Simulation summary

* Lu2Co3Al5 [Ibam]: PBE total magnetic moment per formula unit 0.00 μB
* tetragonal Pd3Y2Ba [#123]: r²SCAN total magnetic moment per formula unit 0.00 μB
* orthorhombic Hf2AlO3 [#38]: r²SCAN magnetic moment per formula unit 0.00 μB
* orthorhombic Cr3B4 [#71]: r²SCAN (remark: in its own antiferromagnetic order) net moment 0.00 μB per formula unit
* rhombohedral SnCr2MnO6 [#146]: AM05 total magnetic moment 1.00 μB per formula unit
* monoclinic LiNaAs2 [#14]: r²SCAN total spin moment 0.00 μB per formula unit
* orthorhombic Ni3Co3Zr2 [#47]: PBEsol (remark: another spin order may be lower) total spin moment 2.32 μB/formula unit
* tetragonal Au4SiSe4 [#121]: r²SCAN+rVV10 net moment 0.00 μB/formula unit
* orthorhombic Ni4PtMn [#65]: HSE06 net magnetic moment 8.01 μB/formula unit
* VCo2Ni6Si2 [Immm]: r²SCAN magnetic moment 0.00 μB/formula unit
* YScSb [P4/nmm]: r²SCAN+rVV10 (remark: the magnetic order is undecided) total magnetic moment 0.34 μB per formula unit
* rhombohedral BiOsBa2O6 [#148]: HISS (remark: not the ground state) net magnetic moment 3.0 μB per formula unit